First-principles data

Within PBEsol+DMFT, a (010) film of TiPt2 (about 8 Å thick, with Ni for the outermost Pt) is found to have an electronic heat capacity coefficient γ of 14.514 mJ/(mol K²).
Co2Ni2Cu3 [Imm2] (at 16 GPa) was studied in PBEsol+DMFT, where its electronic heat capacity coefficient γ equals 99.89 mJ/(mol K²).
Within PBEsol+DMFT, Ti2Cu3 [Cmcm, orthorhombic] is found to have an electronic heat capacity coefficient γ of 30.370 mJ/(mol K²).
CoVS3 [P21/m] was studied in PBEsol+DMFT, where its electronic heat capacity coefficient γ equals 8.080 mJ/(mol K²).
RuAl3 [Cmcm, orthorhombic] was studied in PBEsol+DMFT, where its electronic heat capacity coefficient γ equals 4.564 mJ/(mol K²).
Within PBEsol+DMFT, VMoTaO6 [P-421m] is found to have an electronic heat capacity coefficient γ of 8.190 mJ/(mol K²).
TiIrAgGa [F-43m, cubic] was studied in PBEsol+DMFT, where its electronic heat capacity coefficient γ equals 8.804 mJ/(mol K²).
Within PBEsol+DMFT, HfV2Al4 [I4/mmm, tetragonal] is found to have an electronic heat capacity coefficient γ of 8.064 mJ/(mol K²).